{"formula": "Pd2As", "sg": "Cmc2_1, orthorhombic", "xc": "DFT-r2SCAN", "width of hyperbolic range [eV]": 0.00, "mean interband ε2 from 800 to 2500 nm": 49}
{"formula": "GaPtCu2", "sg": "F-43m, cubic", "xc": "DFT-r2SCAN", "unscreened plasma energy of free electrons [eV]": 8.33, "lowest plasmon [eV]": 14.36, "plasmonic quality −ε1/ε2 at 633 nm": 1.2, "sunlight absorbed by an opaque piece [%]": 24, "daylight through a 10 nm film [%]": 44, "mean interband ε2 from 800 to 2500 nm": 15}